DFT results

r²SCAN+U predicts that Cs2RbFeF6 (#225) has a ΔH_f of -2.95 eV atom⁻¹. DFT-r2SCAN predicts that LaMg3In4 (P4/mmm) has a CIELAB lightness of 88, a CIE a* of 1, a CIELAB b* (+ yellow, − blue) of 2 and a chroma C* of 3. r²SCAN+D3(BJ) predicts that strontium zinc oxide (#63) (remark: doubtful: it includes the strain energy of another functional's geometry) has a ΔH_f of -2.39 eV atom⁻¹. DFT-r2SCAN predicts that BaCuP2O7 (#2) has a ΔH_f of -2.44 eV atom⁻¹. DFT-r2SCAN gives Y3Fe2Ir4 (#2) a d_NN(Fe–Ir) of 2.55 Å, a Fe–Fe nearest-neighbor distance of 2.56 Å and a d_NN(Y–Ir) of 2.95 Å. DFT-r2SCAN gives Ca2RhB10 (#55) an absorptive part ε_2 of the interband dielectric function averaged from 800 to 2500 nm of 9.7. DFT-r2SCAN gives NbCo2Ir (P4/mmm) a g(E_F) of 0.56 per eV per atom. r²SCAN+rVV10 shifted to the HSE06 gap gives UO2Br (Cmcm) a n_∞ of 2.10, a high-frequency dielectric constant of 4.42, a refractive index at 589 nm of 2.18, a long-wavelength birefringence of 0.143, a birefringence at a wavelength of 589 nm of 0.195 and a V_d of 17. mBEEF gives PtPd5 (Cmmm) a V/N of 14.7 Å^3/atom. r²SCAN+rVV10 predicts that Si23.9B7Al4.2O64.8 glass (remark: a learned potential made the glass) has a volumetric mass density of 2.172 g/cm3, an E of 57.273 GPa, an avg. CN of cations of 3.802, a mean bond length ⟨d⟩ of 1.595 Å and an energy of formation of -2.894 eV atom⁻¹. DFT-r2SCAN gives Sc4Pt7Si2 (#55) a bare plasma frequency ω_pl of 3.03 eV, an rms Fermi velocity ⟨v_F²⟩^(1/2) of 3.83 ×10⁵ m/s, a ρ_0λ product of 22.0 ×10⁻¹⁶ Ω m², a minimum unscreened plasma frequency of 1.42 eV, a highest plasma frequency ω_p in any direction of 4.61 eV and a figure of merit ρλ along the optimal transport axis of 9.92 ×10⁻¹⁶ Ω m². PBEsol+DMFT gives CoPd (#221) (in the CoNi lattice) a highest long-lived on-site d-electron moment in the paramagnetic (PM) phase of 1.401 Bohr magnetons, a maximum equal-time d-shell moment of 1.785 Bohr magnetons and a quasi-particle mass in units of the bare band mass of 4.406. DFT-r2SCAN gives CaIr4Zn8 (#139) an ε_1 at 633 nm of -3.9 and an imaginary part of the dielectric function at 633 nm of 7.7. DFT-r2SCAN gives Cu2Au4Zn5 (#10) an unscreened Drude plasma frequency ħω_p of 6.86 eV, a smallest principal Drude plasma energy ħω_p of 6.17 eV, a lowest volume plasmon energy E_p of 11.04 eV, a plasmonic FOM (−Re ε/Im ε) at 633 nm of 0.52, a solar absorptance α_s (opaque) of 26 % and a fraction of daylight transmitted by a 10-nm-thick film of 24 %. DFT-r2SCAN gives Mn3Se4 (#2) a d_NN(Mn–Se) of 2.48 Å. DFT-r2SCAN predicts that Ba3Lu2Zn5O11 (#216) has a G-modulus of 46.5 GPa, an E of 122 GPa, a Poisson's coefficient ν of 0.31, a ρ_calc of 6.90 g/cm3, a B of 109 GPa and an A^U of 0.23. DFT-r2SCAN gives Cu5AgZn2 (#38) a g(E_F) of 0.25 per eV per atom. DFT-r2SCAN gives TaV5C3 (#12) a main component V_zz of the EFG tensor at Ta of 40.9 ×10²¹ V/m², an asymmetry parameter of the electric field gradient at Ta of 0.93, a magnitude of the Ta quadrupole coupling constant of 3135 MHz and a highest pure quadrupole resonance frequency of tantalum of 609 MHz. DFT-r2SCAN predicts that Sc2C (Cmcm) has a reflectance at a wavelength of 450 nm of 33 %, a reflectance at a wavelength of 550 nm of 40 %, a reflectance at a wavelength of 633 nm of 43 % and a reflectance at a wavelength of 650 nm of 43 %. r²SCAN+rVV10 predicts that Ag5Sc2Cl12 (#12) has a main component V_zz of the EFG tensor at Sc of -2.31 ×10²¹ V/m², an asymmetry parameter of the electric field gradient at Sc of 0.30, a magnitude of the Sc quadrupole coupling constant of 12.3 MHz and a highest pure quadrupole resonance frequency of scandium of 2.61 MHz. DFT-r2SCAN gives Y2Mg3Co2 (#65) (remark: metallic, and in good metals electrons carry most of the heat) a B/G of 1.78, a longitudinal wave velocity of 4.78 km/s, a transverse sound velocity of 2.71 km/s, a mean sound velocity v_m of 3.01 km/s, a Debye temp. of 319 K and a theoretical minimum κ_L of 0.72 W/m·K. DFT-r2SCAN predicts that glassy TiCuNiNbZr (atomic ratio Ti:Cu:Ni:Nb:Zr = 30:20:20:15:15) (remark: a learned potential made the glass; this method failed its lab check) has a combined electronic and vibrational thermal conductivity at 600 K of 9.51 W/m·K. DFT-r2SCAN gives Ba4Ag4Si2Te9(101) surface (#55) a specific surface energy of 0.41 J m⁻². DFT-HSE06 gives Fe2BP3O12 (#176) a max abs(m) in Fe atomic spheres of 4.05 Bohr magnetons.